Calculated properties

Compound & Space group & System & Functional & Cu vacancy migration barrier from a machine-learned potential [eV] \\
\hline
TlCuRh$_{2}$Se$_{4}$ & R3m & ion: Cu, by: vacancy & the learned potential PET-MAD (on structures that it relaxed and DFT didn't) & 0.48 \\
Li$_{4}$CuCl$_{5}$ & P2/m & ion: Cu, by: vacancy & the learned potential PET-MAD (on structures that it relaxed and DFT didn't) & 0.08 \\